Crystal & Space group & Functional & Remark & Result \\
\hline
molybdenum dibromide dioxide & Cc & r²SCAN+SOC & The undoped crystal's own electrons and holes change the coefficient by 10 μV/K or more up to 10¹⁸ per cm³ at 900 K, and the second set's often at heavier doping and lower temperature too. Those values hang on the gap, and on giving electrons and holes the same relaxation time. r2SCAN usually makes a gap too narrow. HSE06 gives these bands a gap of 1.98 eV & intrinsic conductivity per unit relaxation time (σ/τ) along the best-conducting principal axis at T = 900 K 0.0036 ×10¹⁸ per Ω m s; electrical conductivity divided by relaxation time (undoped, second-best conducting axis, 900 K) 0.0013 ×10¹⁸ per Ω m s; σ_3/τ (undoped, 900 K) 0.00085 ×10¹⁸ per Ω m s \\
Si3C & P-4m2 & r²SCAN+SOC & The undoped crystal's own electrons and holes change the coefficient by 10 μV/K or more up to 10²⁰ per cm³ at 300 K, up to 10²¹ at 600 K and up to 10²¹ at 900 K, and the second set's often at heavier doping and lower temperature too. Those values hang on the overlap, and on giving electrons and holes the same relaxation time. r2SCAN can close a real gap. HSE06 gives these bands no gap & σ/τ (undoped, 300 K) 37 ×10¹⁸ per Ω m s; σ/τ (undoped, 600 K) 45 ×10¹⁸ per Ω m s; σ/τ (undoped, 900 K) 55 ×10¹⁸ per Ω m s \\
IrBiAs & P21/c & r²SCAN+SOC & The undoped crystal's own electrons and holes change the coefficient by 10 μV/K or more up to 10¹⁸ per cm³ at 300 K, up to 10²⁰ at 600 K and up to 10²⁰ at 900 K, and the second set's often at heavier doping and lower temperature too. Those values hang on the gap, and on giving electrons and holes the same relaxation time. r2SCAN usually makes a gap too narrow. HSE06 gives these bands a gap of 0.35 eV & σ_3/τ (undoped, 300 K) 0.066 ×10¹⁸ per Ω m s; σ_3/τ (undoped, 600 K) 0.85 ×10¹⁸ per Ω m s; σ_3/τ (undoped, 900 K) 2.6 ×10¹⁸ per Ω m s \\
Ba2Ca2Sb2O & I4/mmm & HSE06+SOC & - & σ/τ (undoped, 600 K) 0.0030 ×10¹⁸ per Ω m s; σ/τ (undoped, 900 K) 0.054 ×10¹⁸ per Ω m s \\
Bi3Te2S & P-3m1 & HSE06+SOC & - & σ/τ (undoped, 300 K) 2.6 ×10¹⁸ per Ω m s; σ/τ (undoped, 600 K) 7.0 ×10¹⁸ per Ω m s; σ/τ (undoped, 900 K) 11 ×10¹⁸ per Ω m s \\
ordered CdTe0.75Se0.25 & Pmm2 & HSE06+SOC & - & undoped electrical conductivity over relaxation time along the a axis at 600 K 4.1e-05 ×10¹⁸ per Ω m s; undoped electrical conductivity over relaxation time along the a axis at 900 K 0.0033 ×10¹⁸ per Ω m s; undoped electrical conductivity over relaxation time along the b axis at 600 K 3.5e-05 ×10¹⁸ per Ω m s; undoped electrical conductivity over relaxation time along the b axis at 900 K 0.0029 ×10¹⁸ per Ω m s; σ_c/τ (undoped, 600 K) 3.8e-05 ×10¹⁸ per Ω m s; σ_c/τ (undoped, 900 K) 0.0031 ×10¹⁸ per Ω m s \\
CrP2 & C2/m & r²SCAN+SOC & The undoped crystal's own electrons and holes change the coefficient by 10 μV/K or more up to 10²¹ per cm³ at 300 K, up to 10²¹ at 600 K and up to 10²¹ at 900 K, and the second set's often at heavier doping and lower temperature too. Those values hang on the overlap, and on giving electrons and holes the same relaxation time. r2SCAN can close a real gap. HSE06 gives these bands no gap & σ_3/τ (undoped, 300 K) 47 ×10¹⁸ per Ω m s; σ_3/τ (undoped, 600 K) 46 ×10¹⁸ per Ω m s; σ_3/τ (undoped, 900 K) 47 ×10¹⁸ per Ω m s \\
AgBiSCl2 & Cmcm & r²SCAN+SOC & The undoped crystal's own electrons and holes change the coefficient by 10 μV/K or more up to 10¹⁹ per cm³ at 900 K, and the second set's often at heavier doping and lower temperature too. Those values hang on the gap, and on giving electrons and holes the same relaxation time. r2SCAN usually makes a gap too narrow. HSE06 gives these bands a gap of 1.55 eV & σ/τ (undoped, 600 K) 0.0010 ×10¹⁸ per Ω m s; σ/τ (undoped, 900 K) 0.037 ×10¹⁸ per Ω m s \\
Bi2AsS2 & C2/m & HSE06+SOC & - & σ_3/τ (undoped, 300 K) 0.069 ×10¹⁸ per Ω m s; σ_3/τ (undoped, 600 K) 0.41 ×10¹⁸ per Ω m s; σ_3/τ (undoped, 900 K) 0.82 ×10¹⁸ per Ω m s \\
ordered CdTe0.5Se0.5 & I-42d & r²SCAN+SOC & The undoped crystal's own electrons and holes change the coefficient by 10 μV/K or more up to 10¹⁸ per cm³ at 900 K, and the second set's often at heavier doping and lower temperature too. Those values hang on the gap, and on giving electrons and holes the same relaxation time. r2SCAN usually makes a gap too narrow. HSE06 gives these bands a gap of 1.27 eV & undoped electrical conductivity over relaxation time along the a axis at 600 K 0.00054 ×10¹⁸ per Ω m s; undoped electrical conductivity over relaxation time along the a axis at 900 K 0.019 ×10¹⁸ per Ω m s; σ_c/τ (undoped, 600 K) 0.00055 ×10¹⁸ per Ω m s; σ_c/τ (undoped, 900 K) 0.019 ×10¹⁸ per Ω m s \\
copper germanium telluride & Imm2 & r²SCAN+SOC & The undoped crystal's own electrons and holes change the coefficient by 10 μV/K or more up to 10²¹ per cm³ at 300 K, up to 10²¹ at 600 K and up to 10²¹ at 900 K, and the second set's often at heavier doping and lower temperature too. Those values, of which some even have their sign reversed, hang on the overlap, and on giving electrons and holes the same relaxation time. r2SCAN can close a real gap & σ/τ (undoped, 300 K) 39 ×10¹⁸ per Ω m s; σ/τ (undoped, 600 K) 42 ×10¹⁸ per Ω m s; σ/τ (undoped, 900 K) 46 ×10¹⁸ per Ω m s \\
HgInPSe & R3m & r²SCAN+SOC & The undoped crystal's own electrons and holes change the coefficient by 10 μV/K or more up to 10¹⁸ per cm³ at 300 K, up to 10¹⁹ at 600 K and up to 10¹⁹ at 900 K, and the second set's often at heavier doping and lower temperature too. Those values, of which some even have their sign reversed, hang on the gap, and on giving electrons and holes the same relaxation time. r2SCAN usually makes a gap too narrow. HSE06 gives these bands a gap of 0.55 eV & undoped electrical conductivity over relaxation time along the a axis at 300 K 0.024 ×10¹⁸ per Ω m s; undoped electrical conductivity over relaxation time along the a axis at 600 K 0.38 ×10¹⁸ per Ω m s; undoped electrical conductivity over relaxation time along the a axis at 900 K 1.1 ×10¹⁸ per Ω m s; σ_c/τ (undoped, 300 K) 0.018 ×10¹⁸ per Ω m s; σ_c/τ (undoped, 600 K) 0.32 ×10¹⁸ per Ω m s; σ_c/τ (undoped, 900 K) 1.0 ×10¹⁸ per Ω m s \\
BaYAgTe3 & Cmcm & HSE06+SOC & - & undoped electrical conductivity over relaxation time along the a axis at 600 K 0.00012 ×10¹⁸ per Ω m s; undoped electrical conductivity over relaxation time along the a axis at 900 K 0.0076 ×10¹⁸ per Ω m s; undoped electrical conductivity over relaxation time along the b axis at 600 K 4.7e-05 ×10¹⁸ per Ω m s; undoped electrical conductivity over relaxation time along the b axis at 900 K 0.0032 ×10¹⁸ per Ω m s; σ_c/τ (undoped, 600 K) 6.3e-05 ×10¹⁸ per Ω m s; σ_c/τ (undoped, 900 K) 0.0040 ×10¹⁸ per Ω m s \\
ZrIrBi & F-43m & r²SCAN+SOC & The undoped crystal's own electrons and holes change the coefficient by 10 μV/K or more up to 10¹⁸ per cm³ at 600 K and up to 10¹⁹ at 900 K, and the second set's often at heavier doping and lower temperature too. Those values, of which some even have their sign reversed, hang on the gap, and on giving electrons and holes the same relaxation time. HSE06 gives these bands a gap of 0.77 eV & σ/τ (undoped, 300 K) 0.00038 ×10¹⁸ per Ω m s; σ/τ (undoped, 600 K) 0.057 ×10¹⁸ per Ω m s; σ/τ (undoped, 900 K) 0.38 ×10¹⁸ per Ω m s \\
BaYAgSe2S & Cmcm & r²SCAN+SOC & - & undoped electrical conductivity over relaxation time along the a axis at 900 K 0.00026 ×10¹⁸ per Ω m s; undoped electrical conductivity over relaxation time along the b axis at 900 K 0.00015 ×10¹⁸ per Ω m s; σ_c/τ (undoped, 900 K) 0.00010 ×10¹⁸ per Ω m s \\
BaSn3Te4 & Cmmm & r²SCAN+SOC & The undoped crystal's own electrons and holes change the coefficient by 10 μV/K or more up to 10¹⁸ per cm³ at 600 K and up to 10¹⁹ at 900 K, and the second set's often at heavier doping and lower temperature too. Those values, of which some even have their sign reversed, hang on the gap, and on giving electrons and holes the same relaxation time. r2SCAN usually makes a gap too narrow. HSE06 gives these bands a gap of 0.41 eV & undoped electrical conductivity over relaxation time along the a axis at 300 K 0.0042 ×10¹⁸ per Ω m s; undoped electrical conductivity over relaxation time along the a axis at 600 K 0.16 ×10¹⁸ per Ω m s; undoped electrical conductivity over relaxation time along the a axis at 900 K 0.91 ×10¹⁸ per Ω m s; undoped electrical conductivity over relaxation time along the b axis at 300 K 0.0039 ×10¹⁸ per Ω m s; undoped electrical conductivity over relaxation time along the b axis at 600 K 0.13 ×10¹⁸ per Ω m s; undoped electrical conductivity over relaxation time along the b axis at 900 K 0.76 ×10¹⁸ per Ω m s \\
Al5C3N & P63/mmc & r²SCAN+SOC & - & undoped electrical conductivity over relaxation time along the a axis at 900 K 0.00022 ×10¹⁸ per Ω m s \\
tungsten diselenide & P-6m2 & r²SCAN+SOC & The undoped crystal's own electrons and holes change the coefficient by 10 μV/K or more up to 10¹⁸ per cm³ at 900 K, and the second set's often at heavier doping and lower temperature too. Those values hang on the gap, and on giving electrons and holes the same relaxation time. r2SCAN usually makes a gap too narrow. HSE06 gives these bands a gap of 1.46 eV & undoped electrical conductivity over relaxation time along the a axis at 600 K 0.00018 ×10¹⁸ per Ω m s; undoped electrical conductivity over relaxation time along the a axis at 900 K 0.014 ×10¹⁸ per Ω m s \\
Pt3Ge & I4/mcm & r²SCAN+SOC & The undoped crystal's own electrons and holes change the coefficient by 10 μV/K or more up to 10²¹ per cm³ at 300 K, up to 10²¹ at 600 K and up to 10²¹ at 900 K, and the second set's often at heavier doping and lower temperature too. Those values hang on the overlap, and on giving electrons and holes the same relaxation time. HSE06 gives these bands no gap & σ/τ (undoped, 300 K) 35 ×10¹⁸ per Ω m s; σ/τ (undoped, 600 K) 46 ×10¹⁸ per Ω m s; σ/τ (undoped, 900 K) 58 ×10¹⁸ per Ω m s \\
BaIn2As2 & P2/m & HSE06+SOC & - & intrinsic conductivity per unit relaxation time (σ/τ) along the best-conducting principal axis at T = 600 K 0.0053 ×10¹⁸ per Ω m s; intrinsic conductivity per unit relaxation time (σ/τ) along the best-conducting principal axis at T = 900 K 0.080 ×10¹⁸ per Ω m s; electrical conductivity divided by relaxation time (undoped, second-best conducting axis, 600 K) 0.0047 ×10¹⁸ per Ω m s; electrical conductivity divided by relaxation time (undoped, second-best conducting axis, 900 K) 0.078 ×10¹⁸ per Ω m s; σ_3/τ (undoped, 600 K) 0.0017 ×10¹⁸ per Ω m s; σ_3/τ (undoped, 900 K) 0.025 ×10¹⁸ per Ω m s \\
NdAgPb & P63mc & HSE & - & undoped electrical conductivity over relaxation time along the a axis at 300 K 74 ×10¹⁸ per Ω m s; undoped electrical conductivity over relaxation time along the a axis at 600 K 74 ×10¹⁸ per Ω m s; undoped electrical conductivity over relaxation time along the a axis at 900 K 74 ×10¹⁸ per Ω m s; σ_c/τ (undoped, 300 K) 28 ×10¹⁸ per Ω m s; σ_c/τ (undoped, 600 K) 30 ×10¹⁸ per Ω m s; σ_c/τ (undoped, 900 K) 32 ×10¹⁸ per Ω m s \\
cadmium germanium nitride & Pna21 & r²SCAN+SOC & - & undoped electrical conductivity over relaxation time along the a axis at 900 K 0.0020 ×10¹⁸ per Ω m s; undoped electrical conductivity over relaxation time along the b axis at 900 K 0.0020 ×10¹⁸ per Ω m s; σ_c/τ (undoped, 900 K) 0.0022 ×10¹⁸ per Ω m s \\
TiP-type HfAs & P63/mmc & r²SCAN+SOC & The undoped crystal's own electrons and holes change the coefficient by 10 μV/K or more up to 10²¹ per cm³ at 300 K, up to 10²¹ at 600 K and up to 10²¹ at 900 K, and the second set's often at heavier doping and lower temperature too. Those values, of which some even have their sign reversed, hang on the overlap, and on giving electrons and holes the same relaxation time. r2SCAN can close a real gap. HSE06 gives these bands no gap & undoped electrical conductivity over relaxation time along the a axis at 300 K 170 ×10¹⁸ per Ω m s; undoped electrical conductivity over relaxation time along the a axis at 600 K 180 ×10¹⁸ per Ω m s; undoped electrical conductivity over relaxation time along the a axis at 900 K 190 ×10¹⁸ per Ω m s; σ_c/τ (undoped, 300 K) 82 ×10¹⁸ per Ω m s; σ_c/τ (undoped, 600 K) 83 ×10¹⁸ per Ω m s; σ_c/τ (undoped, 900 K) 89 ×10¹⁸ per Ω m s \\
ordered CuAlTe0.5S1.5 & C2 & r²SCAN+SOC & - & intrinsic conductivity per unit relaxation time (σ/τ) along the best-conducting principal axis at T = 900 K 0.00037 ×10¹⁸ per Ω m s; electrical conductivity divided by relaxation time (undoped, second-best conducting axis, 900 K) 0.00034 ×10¹⁸ per Ω m s; σ_3/τ (undoped, 900 K) 0.00029 ×10¹⁸ per Ω m s \\
BeCdGe2P4 & I-4 & r²SCAN+SOC & - & σ/τ (undoped, 600 K) 3.8e-05 ×10¹⁸ per Ω m s; σ/τ (undoped, 900 K) 0.0045 ×10¹⁸ per Ω m s \\
AlB2-type magnesium diboride & P6/mmm & r²SCAN+SOC & The undoped crystal's own electrons and holes change the coefficient by 10 μV/K or more up to 10²¹ per cm³ at 300 K, up to 10²¹ at 600 K and up to 10²¹ at 900 K, and the second set's often at heavier doping and lower temperature too. Those values hang on the overlap, and on giving electrons and holes the same relaxation time. r2SCAN can close a real gap. HSE06 gives these bands no gap & σ/τ (undoped, 300 K) 1000 ×10¹⁸ per Ω m s; σ/τ (undoped, 600 K) 1000 ×10¹⁸ per Ω m s; σ/τ (undoped, 900 K) 1000 ×10¹⁸ per Ω m s \\
Ca3Cu2Zn2P4 & P-3m1 & HSE06+SOC & - & undoped electrical conductivity over relaxation time along the a axis at 600 K 0.024 ×10¹⁸ per Ω m s; undoped electrical conductivity over relaxation time along the a axis at 900 K 0.36 ×10¹⁸ per Ω m s; σ_c/τ (undoped, 600 K) 0.0045 ×10¹⁸ per Ω m s; σ_c/τ (undoped, 900 K) 0.054 ×10¹⁸ per Ω m s \\
PrAgSn & P63mc & r²SCAN+SOC & The undoped crystal's own electrons and holes change the coefficient by 10 μV/K or more up to 10²⁰ per cm³ at 300 K, up to 10²⁰ at 600 K and up to 10²⁰ at 900 K, and the second set's often at heavier doping and lower temperature too. Those values, of which some even have their sign reversed, hang on the overlap, and on giving electrons and holes the same relaxation time. r2SCAN can close a real gap. In the DFT code and without spin-orbit coupling, HSE06 gives these bands no gap & σ/τ (undoped, 300 K) 48 ×10¹⁸ per Ω m s; σ/τ (undoped, 600 K) 49 ×10¹⁸ per Ω m s; σ/τ (undoped, 900 K) 51 ×10¹⁸ per Ω m s \\
MgHgTe2 & P-4m2 & HSE06+SOC & - & undoped electrical conductivity over relaxation time along the a axis at 600 K 5.6e-05 ×10¹⁸ per Ω m s; undoped electrical conductivity over relaxation time along the a axis at 900 K 0.0042 ×10¹⁸ per Ω m s; σ_c/τ (undoped, 600 K) 4.5e-05 ×10¹⁸ per Ω m s; σ_c/τ (undoped, 900 K) 0.0034 ×10¹⁸ per Ω m s \\
Bi2Se2S & R-3m & HSE06+SOC & - & σ/τ (undoped, 300 K) 0.033 ×10¹⁸ per Ω m s; σ/τ (undoped, 600 K) 0.35 ×10¹⁸ per Ω m s; σ/τ (undoped, 900 K) 1.1 ×10¹⁸ per Ω m s \\
PtSe4 & P21/c & r²SCAN+SOC & The undoped crystal's own electrons and holes change the coefficient by 10 μV/K or more up to 10²¹ per cm³ at 300 K, up to 10²¹ at 600 K and up to 10²¹ at 900 K, and the second set's often at heavier doping and lower temperature too. Those values, of which some even have their sign reversed, hang on the overlap, and on giving electrons and holes the same relaxation time. r2SCAN can close a real gap. HSE06 gives these bands no gap & σ/τ (undoped, 300 K) 43 ×10¹⁸ per Ω m s; σ/τ (undoped, 600 K) 46 ×10¹⁸ per Ω m s; σ/τ (undoped, 900 K) 50 ×10¹⁸ per Ω m s \\
barium telluride & Pm-3m & r²SCAN+SOC & The undoped crystal's own electrons and holes change the coefficient by 10 μV/K or more up to 10¹⁸ per cm³ at 900 K, and the second set's often at heavier doping and lower temperature too. Those values hang on the gap, and on giving electrons and holes the same relaxation time. r2SCAN usually makes a gap too narrow. HSE06 gives these bands a gap of 1.42 eV & σ/τ (undoped, 600 K) 0.00017 ×10¹⁸ per Ω m s; σ/τ (undoped, 900 K) 0.012 ×10¹⁸ per Ω m s \\